DFT results

Compound  Symmetry  Functional  Result
TlCu3S2  C2/m, monoclinic  PBEsol  volume of the unit cell 413.0 Å³; number of formula units Z 4
Hf3Os4Sn  Im-3m, cubic  r2SCAN  volume of the unit cell (16 atoms) 270.2 Å³
SrPbGe2O6  Fm-3m  SevenNet-0 (machine-learned potential)  volume of the unit cell (Z = 4) 467.2 Å³
BaAg2Se2  I4/mmm  PET-OMAD-S (machine-learned potential)  volume of the unit cell (Z = 2) 238.9 Å³
TaTiPd2  P4mm, tetragonal  PET-MAD-S 1.6 (machine-learned potential)  volume of the unit cell (Z = 1) 63.94 Å³
Hf5Mn4Fe  P4/mmm  PBEsol  volume of the unit cell 151.8 Å³; number of atoms in the cell 10
InAlNSb  R3m, rhombohedral  PBE  volume of the unit cell (hexagonal axes, Z = 3) 267.3 Å³; volume per atom 22.27 Å³
MgCu2GeTe2Se2  Fmm2, orthorhombic  HISS  volume of the unit cell (Z = 4) 812.1 Å³
CeHf3O8  Pm-3m  PBEsol  volume of the unit cell (12 atoms) 133.8 Å³
K4PtSn9  I4mm, tetragonal  r2SCAN+rVV10  volume of the unit cell (28 atoms) 1035 Å³; volume per atom 36.95 Å³
W5Ag  Cmmm, orthorhombic  BLYP  volume of the unit cell 204.6 Å³; number of formula units Z 2
Cu2HgSiSeTe3  Cm, monoclinic  LDA  volume of the unit cell (16 atoms) 409.9 Å³; volume per atom 25.62 Å³
LaRu2Ga2  I4/mmm, tetragonal  r2SCAN  volume of the unit cell (10 atoms) 190.2 Å³
Mg2WSe4  P-4m2, tetragonal  r2SCAN+rVV10  volume of the unit cell 631.1 Å³; number of atoms in the cell 28; volume per atom 22.54 Å³
Lu2Sc6N7  Fm-3m, cubic  r2SCAN  volume of the unit cell (Z = 4) 766.8 Å³
portlandite (CaH2O2)  -  PBE+D3(BJ)  volume of the unit cell (Z = 1) 52.77 Å³
gray tin (elemental tin)  -  SCAN  volume of the unit cell 281.9 Å³; number of atoms in the cell 8; volume per atom 35.24 Å³
L21 Co2MnAl  -  r2SCAN  volume of the unit cell 181.4 Å³; number of formula units Z 4
NaBBr4  Cmcm, orthorhombic  rev-vdW-DF2  volume of the unit cell (24 atoms) 688.3 Å³
NaCu2Ag3Cl6  C2, monoclinic  r2SCAN  volume of the unit cell 578.6 Å³; number of formula units Z 2
K3GeSe3  C2/m, monoclinic  r2SCAN  volume of the unit cell 887.6 Å³; number of atoms in the cell 28
Mg3AlGaSe6  R3m, rhombohedral  PET-OMAD-S+D3(BJ) (machine-learned potential)  volume of the unit cell (hexagonal axes) 770.2 Å³; number of formula units Z 3; volume per atom 23.34 Å³
diboron trioxide  C2, monoclinic  r2SCAN  volume of the unit cell (40 atoms) 1093 Å³
K3AgMg2Cl9  C2/m, monoclinic  r2SCAN+rVV10  volume of the unit cell (Z = 2) 741.6 Å³